DFT results

When MgAu₂O₄ (space group I4₁/a, No. 88) is calculated with HSE06, the calculated minimum direct band gap is 3.10 eV, the density is 9.63 g/cm^3 and the decomposition energy (negative if stable) is 54 meV/atom.